Calculated properties

Nb₄Ru₅Ta (space group #83), (110) surface plane, 10.1 Å thick film by HISS => calculated band gap 0.0 eV
zinc-blende BP (space group F-43m) by hybrid DFT (HSE06) => calculated band gap 2.0 eV; vs measured: band gap 2.0 eV (zinc blende)
CoRh₂Se₆ (space group #12) by hybrid DFT (HSE06) => calculated band gap 0.0 eV
C₅H₅ON₃ (space group #2) by r2SCAN+rVV10 => calculated band gap 2.5 eV